Within r2SCAN, orthorhombic NaLa₃In₂Se₈ (space group No. 36) is found to have a unit cell volume (56 atoms) of 1507 Å³ and a volume per atom of 26.91 Å³.
rhombohedral TlNiCl₃ (space group No. 166) was studied in r2SCAN+U+rVV10, where its unit cell volume (hexagonal axes, 45 atoms) equals 1035 Å³ and its volume per atom equals 22.99 Å³.